First-principles data

Formula, Symmetry, Theory, Shear modulus [GPa], Young's modulus [GPa], Poisson coefficient, ρ [g/cc], Bulk modulus B [GPa], A^U
LaY3B24, P4/mmm, r2SCAN, 97.7, 248, 0.27, 3.99, 179, 3.3
intermetallic FeCoNi6, "P4/mmm, #123", r2SCAN, 101, 263, 0.29, 9.00, 213, 0.69
intermetallic PdAu2Ga2, "C2/m, #12", r2SCAN, 25.2, 70.4, 0.40, 13.1, 111, 3.3
C26H8F2N4S4, "P-1, #2", r²SCAN+rVV10, 9.8, 24.4, 0.24, 1.76, 14.8, 2.2